crystal  symmetry  theory  volume of the unit cell (Z = 2) [Å³]
orthorhombic K2PdBr3Cl  Amm2, no. 38  r²SCAN+rVV10  438.1